Q: What does SevenNet-l3i5 (machine-learned potential) give for Nb<sub>4</sub>Cr<sub>2</sub>IrRh [No. 123]?
A: The volume of the conventional unit cell is 126.4 Å³ and the number of formula units Z is 1.

Task: estimate the r2SCAN+rVV10 result for C17H19NO2 [P-1].
Answer: volume of the conventional unit cell (Z = 2) 696.5 Å³

Task: estimate the r2SCAN result for YTeO [No. 64].
Answer: cell volume (24 atoms) 498.9 Å³ and volume per atom 20.79 Å³

Q: What does OFR2 give for MgLaAg<sub>2</sub> [No. 225]?
A: The cell volume (16 atoms) is 365.3 Å³.

Task: estimate the PBE0 result for Ba<sub>2</sub>CaO<sub>3</sub> [No. 164].
Answer: unit cell volume (6 atoms) 111.3 Å³

Q: What does PBEsol give for CdIn4Sb4Se [Cm]?
A: The unit-cell volume (20 atoms) is 670.2 Å³ and the volume per atom is 33.51 Å³.

Q: What does rVV10 give for C<sub>10</sub>H<sub>8</sub>Br<sub>2</sub>Cl<sub>2</sub>Sb<sub>2</sub>Pt [No. 2]?
A: The cell volume V (25 atoms) is 369.6 Å³ and the volume per atom is 14.78 Å³.

Task: estimate the r2SCAN result for Pt<sub>2</sub>Zn [No. 139].
Answer: unit-cell volume 87.12 Å³ and number of formula units Z 2